Rh2PtIn (I4/mmm) by DFT (r2SCAN) → absorptive part of the interband relative permittivity at 3 eV 15, absorptive part of the interband relative permittivity at 5 eV 5.4